DFT results

Lu2SrS2H4 [I4/mmm], uniaxially strained by +1% along [100]
functional: DFT (PBEsol)
average volume per atom: 14.1 A^3/atom